KMnHTe in Cmcm by r2SCAN+rVV10 -> bulk modulus 19 GPa
In2BiP (indium bismuth phosphide) in I-42d by r2SCAN+rVV10 (remark: with spin-orbit coupling) -> energy above competing phases 45 meV/atom
ZrVI6 (zirconium vanadium iodide) in P-31m by r2SCAN+D3(BJ) -> electron effective mass 0.81 m_e
ZnHfO3 (zinc hafnium oxide) in R-3c by PBE0 -> calculated band gap 5.94 eV
La2Ni3PtGe4 in P-4m2 by r²SCAN -> shear modulus 54.9 GPa, Young's modulus 144 GPa, Poisson ratio 0.31, density 8.87 g/cm³, hydrostatic bulk modulus 125 GPa, universal anisotropy index 0.90
Ba3HfMn2O9 in P-3m1, +4.5% shear strain between [0001] and [11-20] by DD-r2SCANH -> magnetic moment 0.00 μB/atom
TaNbMoAl in P4mm by AM05 -> density of states within about 0.2 eV of the Fermi level 0.644 states/eV per atom, mean Fermi velocity 3.464 10⁵ m/s
V2SiO4 in Pnma by r2SCAN+U -> elastic constant (C11) 193 GPa, elastic constant (C12) 93.7 GPa, elastic constant (C13) 113 GPa, elastic constant (C22) 199 GPa, elastic constant (C23) 115 GPa, elastic constant (C33) 274 GPa
Pr2Fe12P7 (praseodymium iron phosphide) in P3 by r²SCAN -> largest spin moment within a sphere without 4f moments 2.71 μB
AgHg2InTe4 in I-42m by GGA-PBEsol -> shear modulus (Hill average) 14.24 GPa, Young's modulus (Hill average) 38.51 GPa, elastic constant C11 54.47 GPa, elastic constant C12 37.70 GPa, elastic constant C13 37.79 GPa, elastic constant C33 54.06 GPa
Zr-Nb-Ga compound Zr2NbGa2 in P4/mbm by r²SCAN (remark: The state that began with all its spins parallel has lost its moments, and lies 14 meV per spin above this order in r2SCAN, which is far less than parallel spins do in the model. So its spins don't follow the model, and none of these values can be relied on) -> mean spins with what they induce (Nb) 1.09 μB
BiPtSe (bismuth platinum selenide) in P213 by r²SCAN -> vibrational free energy (50 K) 20 meV/atom, vibrational free energy (100 K) 13 meV/atom, vibrational free energy (200 K) -14 meV/atom, vibrational free energy (298 K) -52 meV/atom, vibrational free energy (600 K) -216 meV/atom, vibrational free energy (1000 K) -492 meV/atom
hexagonal GeSb2Te4 in R-3m, Te vacancy, site 6c at 0 0 0.13, in the growth that favours it most by r2SCAN+rVV10 with HSE06 band edges (remark: further charges may be stable) -> formation energy with Fermi level at valence band top (charge +2) 1.38 eV, formation energy with Fermi level at valence band top (charge +1) 1.55 eV, formation energy with Fermi level at valence band top (charge 0) 1.57 eV
Zr3Nb2N5 (zirconium niobium nitride) in C2/m by HISS -> density of states within about 0.2 eV of the Fermi level 0.240 states/eV per atom
tetragonal MoO2(100)/cubic GeTe(111) by r2SCAN+rVV10 (remark: this method failed a lab check: work of separation) -> work of separation 0.483 J/m²
C13H17NO3S3 in P-1 by r2SCAN+rVV10 -> volume 9.5 Å³/atom